{"compound": "YWAs3", "space_group": "P2_1/m", "system": "(001) plane strained biaxially by -1.5%, remaining dimensions unchanged", "method": "PBEsol", "calculated band gap [eV]": 0.0}